DFT results

r2SCAN predicts that MgZnAl3 (P21/m) has an interband imaginary permittivity ε″ at 0.5 eV of 181, an interband imaginary permittivity ε″ at 0.75 eV of 119, an interband imaginary permittivity ε″ at 1 eV of 82, an interband imaginary permittivity ε″ at 1.25 eV of 65, an interband imaginary permittivity ε″ at 1.5 eV of 52 and an interband imaginary permittivity ε″ at 2 eV of 29.